Calculated properties

| Crystal | Symmetry | Theory | E above hull [meV atom⁻¹] | E_coh per atom [eV per atom] | Density of states at the Fermi level [per eV per atom] | Sommerfeld parameter γ from the bare DOS at EF [mJ/(mol K²)] | Theoretical density [g/cm3] | ΔEf with SOC [eV per atom] |
|---|---|---|---|---|---|---|---|---|
| Hf2ZrPd | P4/mmm | DFT-r2SCAN | 47 | 5.97 | 0.79 | 7.40 | 11.41 | -0.345 |